Simulation summary

Within PBEsol, Ni2CuAl (I4/mmm) (+0.5% biaxial strain in the (001) plane) is found to have a volume of 11.2 Å3/atom.
MgIn₁₂Ga₆ (R-3) was studied in r2SCAN, where its shortest Ga–Ga distance equals 2.71 angstrom, its nearest-neighbour In–Ga distance equals 2.90 angstrom and its nearest-neighbour Mg–In distance equals 3.04 angstrom.
Holes in LaIrO3 (Pnma) was studied in HSE06 with spin–orbit coupling, where its maximum S²σ/τ at room temperature equals 6.2 ×10¹⁰ W/(m K² s), its maximum S²σ/τ at 600 K equals 17 ×10¹⁰ W/(m K² s) and its maximum S²σ/τ at 900 K equals 25 ×10¹⁰ W/(m K² s).
Zn₄MnSe₅ (I-4) was studied in HSE06, where its calculated band gap E_g equals 2.61 eV.
Ca₄SeSF₄ (C2/m) was studied in PBEsol (remark: doubtful), where its harmonic mean of the directional hole effective masses equals 0.984 m_0.
ferropseudobrookite (FeTi₂O₅) was studied in HSE06, where its electronic part of the relative permittivity (ε_el) equals 5.06, its refractive index (RI) equals 2.25, its double refraction equals 0.100, its optical reflectivity at photon energies below E_g equals 0.148 and its α_e equals 12.8 Å³ per formula unit.
Within LDA, the (100) surface of Ca2ZnO3 (Cmc21) (11.2 Å film) is found to have an E_vac − E_CBM of 1.55 eV.
Within r2SCAN+rVV10, IrAsS4 (C2/m) is found to have a G-modulus of 35.8 GPa, a Young's modulus of 86.2 GPa, a transverse contraction ratio of 0.21, a crystal density of 5.69 g/cc, a bulk modulus of 29.4 GPa and a universal anisotropy of 6.7.
Within r2SCAN, Ti₄C₃ (R-3m) is found to have a ρλ product along the least favorable axis of 28.8 ×10⁻¹⁶ Ω m².
NiO₂F₂ (P-1) was studied in rVV10, where its modulus of rigidity (Hill average) equals 19.72 GPa, its E_Hill equals 50.11 GPa and its ν (Hill average) equals 0.270.
Within HSE06, Li on Cd's site in MgCd3Te4 (I-42m) (site 2b at 0 0 0.5) (remark: further charges may be stable) is found to have a transition level ε(−/+) measured from the VBM of 0.15 eV and a transition level ε(−/+) measured down from the CBM of 1.86 eV.
the VAs (110) surface (P6₃/mmc) was studied in r2SCAN+rVV10, where its work function Φ equals 5.08 eV.